{"compound": "Pm-3m HoHg (110) on a C2/m Ni3Sn4 (001) substrate", "method": "r2SCAN+rVV10", "W_sep [J/m²]": 2.27, "shortest film–substrate distance [Å]": 2.47, "contact potential difference Φ(HoHg) − Φ(Ni3Sn4) [eV]": -0.68}
{"compound": "R-3m RbSmS2 (10-14) on a P2_1/c lanthanum oxyorthosilicate (010) substrate", "method": "r2SCAN+rVV10", "W_sep [J/m²]": 0.73, "shortest film–substrate distance [Å]": 2.24, "interfacial dipole energy [eV]": 0.33}
{"compound": "Im-3m niobium (100) on an I-42m NiSi3P4 (100) substrate", "method": "r2SCAN+rVV10", "remark": "this method failed a lab check: work of separation", "W_sep [J/m²]": 4.15}
{"compound": "cobalt aluminide (110) on molybdenum diboride (10−14)", "method": "r2SCAN+rVV10", "W_sep [J/m²]": 3.70, "adhesion work (no more than twice the surface energy of the metal) [J/m²]": 3.70, "contact angle [deg]": 67, "interface distance d_int [Å]": 1.66}
{"compound": "Im-3m tantalum (100) on a Fm-3m calcium oxide (100) substrate", "method": "r2SCAN+rVV10", "remark": "this method failed a lab check: work of separation", "W_sep [J/m²]": 2.51}
{"compound": "titanium aluminide (101) on ruthenium diboride (210)", "method": "r2SCAN+rVV10", "remark": "this method failed its lab check", "W_sep [J/m²]": 3.96, "adhesion work (no more than twice the surface energy of the metal) [J/m²]": 3.96, "contact angle [deg]": 21}
{"compound": "P4/nmm calcium hydride bromide (001) on a F-43m cadmium selenide (100) substrate", "method": "r2SCAN+rVV10", "W_sep [J/m²]": 0.202, "shortest film–substrate distance [Å]": 3.27, "interfacial dipole energy [eV]": -0.366}
{"compound": "R-3m PdCoO2 (0001) on a Pnma strontium carbonate (100) substrate", "method": "r2SCAN+rVV10", "remark": "this method failed a lab check: work of separation", "W_sep [J/m²]": 1.23}
{"compound": "Pm-3m CsPbCl3(100) on Pnma CaZrO3(010)", "method": "r2SCAN+rVV10", "W_sep [J/m²]": 1.09, "shortest film–substrate distance [Å]": 2.40, "interfacial dipole energy [eV]": 0.618}
{"compound": "P-6m2 tungsten carbide (11-20) on a P4/mbm potassium tetrafluoroaluminate (001) substrate", "method": "r2SCAN+rVV10", "remark": "this method failed a lab check: work of separation", "W_sep [J/m²]": 0.36}
{"compound": "ruthenium aluminide (110) on tungsten disilicide (101)", "method": "r2SCAN+rVV10", "remark": "this method failed its lab check", "W_sep [J/m²]": 3.90, "adhesion work (no more than twice the surface energy of the metal) [J/m²]": 3.90, "contact angle [deg]": 64}
{"compound": "CuZn (110) on B-terminated molybdenum diboride (0001)", "method": "r2SCAN+rVV10", "W_sep [J/m²]": 2.91, "adhesion work (no more than twice the surface energy of the metal) [J/m²]": 2.91, "contact angle [deg]": 37, "interface distance d_int [Å]": 1.98}
{"compound": "P4/nmm PrSF (001) on a Pnnm osmium diphosphide (101) substrate", "method": "r2SCAN+rVV10", "W_sep [J/m²]": 1.43, "shortest film–substrate distance [Å]": 2.53, "interfacial dipole energy [eV]": -0.446}
{"compound": "P6_3/mmc tungsten disulfide (0001) on a Pmc2_1 AlGaN2 (100) [wurtzite (11-20)] substrate", "method": "r2SCAN+rVV10", "W_sep [J/m²]": 0.37, "shortest film–substrate distance [Å]": 3.03, "interfacial dipole energy [eV]": -0.23}
{"compound": "Pm-3m SrTiO3(110) on F-43m CdSe(110), fit 2", "method": "r2SCAN+rVV10", "W_sep [J/m²]": 0.436, "shortest film–substrate distance [Å]": 2.21, "interfacial dipole energy [eV]": -0.236}
{"compound": "zinc (0001) on Ti-terminated pentatitanium trisilicide (10−11)", "method": "r2SCAN+rVV10", "remark": "this method failed its lab check", "W_sep [J/m²]": 2.61, "adhesion work (no more than twice the surface energy of the metal) [J/m²]": 1.15, "contact angle [deg]": 0}